InGa2BAs4 [R3m, no. 160]
functional: HSE06 hybrid DFT
lowest optical phonon at the zone centre (negative if imaginary): 44.06 cm⁻¹

WGeSi [C2/m, no. 12]
functional: DFT (PBEsol)
lowest optical phonon at the zone centre (negative if imaginary): 114.8 cm⁻¹
electron-phonon coupling constant λ: 0.130
electrons' mean free path at 300 K: 24.03 nm

Na2CdZn3AlGaSe8 [P1], on the lattice of Na2CdZn3AlGaS8
functional: r2SCAN meta-GGA
remark: doubtful: this method may have relaxed the cell to another structure than the given one
lowest optical phonon at the zone centre (negative if imaginary): 15.22 cm⁻¹
mean electronic relative permittivity: 5.595

ordered ZnSe0.5Te0.5 [P3m1, no. 156], at 1 GPa
functional: r2SCAN meta-GGA
lowest optical phonon at the zone centre (negative if imaginary): 28.62 cm⁻¹

BaMgPH [P6_3mc, no. 186], -3% biaxial strain in (0001), no Poisson relaxation
functional: r2SCAN meta-GGA
lowest optical phonon at the zone centre (negative if imaginary): 70.29 cm⁻¹
mean electronic relative permittivity: 6.207
long-wavelength refractive index (mean over directions): 2.491

ordered YSc0.5In0.5N2 [Cmmm, no. 65], under uniaxial strain of -2% in the [010] direction
functional: r2SCAN meta-GGA
lowest optical phonon at the zone centre (negative if imaginary): 92.18 cm⁻¹

Ti2MoPt [Fm-3m, no. 225], lattice parameters set to Hf2MoPt values
functional: DFT (PBEsol)
lowest optical phonon at the zone centre (negative if imaginary): 125.6 cm⁻¹

MgCu2SiS4 [I-42m, no. 121]
functional: r2SCAN meta-GGA
lowest optical phonon at the zone centre (negative if imaginary): 86.66 cm⁻¹
mean lattice thermal conductivity at 300 K: 5.851 W/(m K)
lattice thermal conductivity across the c axis at 300 K: 6.179 W/(m K)
lattice thermal conductivity along the c axis at 300 K: 5.194 W/(m K)
mean lattice thermal conductivity at 300 K with a single isotope of each element: 5.897 W/(m K)

Ba2PdAuP2 [P-6m2, no. 187], at 4 GPa
functional: rev-vdW-DF2
lowest optical phonon at the zone centre (negative if imaginary): 70.73 cm⁻¹

ordered CdS0.25Se0.5Te0.25 [P4mm, no. 99]
functional: DFT (PBEsol)
lowest optical phonon at the zone centre (negative if imaginary): 27.39 cm⁻¹

CsRb3Se2 [P-4m2]
functional: HSEsol
lowest optical phonon at the zone centre (negative if imaginary): 44.82 cm⁻¹

In3Tl3AlAs7 [R3m, no. 160]
functional: MACE-MPA-0 (machine-learned potential)
lowest optical phonon at the zone centre (negative if imaginary): 16.23 cm⁻¹

Cu2GaBTe4 [I-4, no. 82], under uniaxial strain of +0.5% in the [100] direction
functional: DFT (PBEsol)
lowest optical phonon at the zone centre (negative if imaginary): 59.04 cm⁻¹

PdCu4 [I4/m, no. 87]
functional: DFT (PBEsol)
lowest optical phonon at the zone centre (negative if imaginary): 148.9 cm⁻¹

rhombohedral BiFeO3 [R3c], -2% biaxial strain in the (10-10) plane
functional: r2SCAN meta-GGA
lowest optical phonon at the zone centre (negative if imaginary): 77.83 cm⁻¹

Ta2Nb2CN [P3m1, no. 156]
functional: PET-MAD-S 1.6 (machine-learned potential)
lowest optical phonon at the zone centre (negative if imaginary): 46.82 cm⁻¹

ZrRh2Pd [P4/mmm, no. 123]
functional: PET-OMAD-S (machine-learned potential)
lowest optical phonon at the zone centre (negative if imaginary): 153.8 cm⁻¹

ordered In0.6Ga0.4As0.4P0.6 [R3m, no. 160]
functional: PET-MAD-S 1.6+D3(BJ) (machine-learned potential)
lowest optical phonon at the zone centre (negative if imaginary): 36.54 cm⁻¹
mean lattice thermal conductivity at 300 K: 18.05 W/(m K)
lattice thermal conductivity across the c axis at 300 K: 19.98 W/(m K)
lattice thermal conductivity along the c axis at 300 K: 14.20 W/(m K)
mean lattice thermal conductivity at 300 K with a single isotope of each element: 18.18 W/(m K)

RuRh2Ag [P3m1, no. 156]
functional: DFT (PBEsol)
lowest optical phonon at the zone centre (negative if imaginary): 67.68 cm⁻¹

Ca4GaSn [P4/mmm, no. 123]
functional: PET-MAD-S 1.6 (machine-learned potential)
lowest optical phonon at the zone centre (negative if imaginary): 70.15 cm⁻¹

ordered GaAs0.8Sb0.2 [Cm, no. 8]
functional: DFT (PBEsol)
lowest optical phonon at the zone centre (negative if imaginary): 52.79 cm⁻¹

Cr2Mo5 [C2/m, no. 12]
functional: DFT (PBEsol)
lowest optical phonon at the zone centre (negative if imaginary): 138.5 cm⁻¹

ordered ScSe0.5S0.5 [R-3m, no. 166]
functional: DFT-LDA
lowest optical phonon at the zone centre (negative if imaginary): 181.5 cm⁻¹

CaZn7O8 [P3m1], +2.25% biaxial strain in the (10-10) plane
functional: DFT (PBEsol)
lowest optical phonon at the zone centre (negative if imaginary): 82.54 cm⁻¹